First-principles data

formula & space group & functional & result \\
\hline
CaMg₂Sb₂ & P3̄m1 & DFT (PBEsol) & cell volume V (5 atoms) 138.8 Å³ \\
Al₄SbAs₃ & P4̄3m & MACE-MPA-0+D3(BJ) (machine-learned potential) & unit-cell volume (8 atoms) 191.9 Å³; volume per atom 23.99 Å³ \\